Calculated properties

* Ba10La2Cu3O6N6 (Immm): PBEsol cell volume (54 atoms) 1081 Å³
* Ta8Sn (Immm): r2SCAN volume of the unit cell 331.9 Å³, number of atoms in the cell 18
* V6MnGe (Pm-3): r2SCAN unit cell volume (Z = 1) 104.7 Å³
* MgZn12 (I4/mmm): r2SCAN conventional cell volume (26 atoms) 390.0 Å³, volume per atom 15.00 Å³
* Ga2SbBi (R3m): r2SCAN unit cell volume (hexagonal axes, Z = 3) 364.7 Å³, volume per atom 30.39 Å³
* Pb2MoWO8 (I-4): PBE unit cell volume 378.1 Å³, number of formula units Z 2, volume per atom 15.76 Å³
* Co2Hf3Si4 (C2/m): MACE-MPA-0 (machine-learned potential) unit cell volume 269.4 Å³, number of atoms in the cell 18
* V3BN (Pnma): r2SCAN cell volume V 196.6 Å³, number of atoms in the cell 20
* PdAgGa2 (C2/m): r2SCAN unit cell volume (Z = 16) 1054 Å³, volume per atom 16.47 Å³
* Ba17Ti14O44(O2) (Immm): r2SCAN+U+rVV10 volume of the conventional unit cell 2118 Å³, number of formula units Z 2
* Cs3Au3Sb2 (R-3m): HSEsol cell volume V (hexagonal axes) 863.8 Å³, number of atoms in the cell 24, volume per atom 35.99 Å³
* C12H17NO6 (P21): r2SCAN+rVV10 conventional cell volume (72 atoms) 601.9 Å³
* Fe2CoPd (Cmcm): PBEsol unit cell volume 194.0 Å³, number of formula units Z 4
* In2MoO6 (P42/mnm): r2SCAN unit-cell volume 221.4 Å³, number of atoms in the cell 18, volume per atom 12.30 Å³
* PdTe2Br6 (P-1): SCAN+rVV10 volume of the conventional unit cell 294.9 Å³, number of formula units Z 1
* Ca6SbP5 (P31m): r2SCAN cell volume (Z = 1) 308.3 Å³, volume per atom 25.69 Å³
* TiSSe (P-3m1): PBE+D3(BJ) volume of the conventional unit cell (6 atoms) 115.1 Å³
* CdCl2 (R-3m): r2SCAN+D3(BJ) unit cell volume (hexagonal axes, Z = 3) 222.1 Å³
* MgCu2 (P6/mmm): SevenNet-l3i5 (machine-learned potential) cell volume V 43.20 Å³, number of formula units Z 1
* In3AlP4 (Pm): HSE06 volume of the conventional unit cell 194.2 Å³, number of atoms in the cell 8, volume per atom 24.27 Å³
* CaLaMgTaO6 (Pc): r2SCANh unit cell volume (20 atoms) 245.2 Å³
* half-Heusler LuPtSb (F-43m): r2SCAN+rVV10 cell volume V (12 atoms) 270.4 Å³
* La6MoO12 (R-3): r2SCAN+rVV10 unit cell volume (hexagonal axes, 57 atoms) 902.9 Å³
* AlB2As3 (P-6m2): PBE+D3(BJ) volume of the conventional unit cell (12 atoms) 210.4 Å³
* Ag2ZnSnS4 (Pc): BEEF-vdW unit cell volume (16 atoms) 388.8 Å³
* BaMgAu2Zn2 (C2/m): PBEsol cell volume V 262.7 Å³, number of formula units Z 2
* LaAg7Al5 (Imm2): r2SCAN unit cell volume 467.0 Å³, number of atoms in the cell 26
* Ba2Zn2BiSbF2 (P4mm): vdW-DF-cx volume of the conventional unit cell (8 atoms) 188.9 Å³
* GeO2 (P6322): PET-OMat-S+D3(BJ) (machine-learned potential) conventional cell volume (12 atoms) 211.7 Å³
* CuCdAlTe3 (Cm): r2SCAN unit cell volume 357.1 Å³, number of formula units Z 2
* Fe3ReO8 (C2): r2SCAN cell volume 259.7 Å³, number of formula units Z 2
* Ta4W3Ru (Pmmm): r2SCAN unit cell volume (8 atoms) 132.7 Å³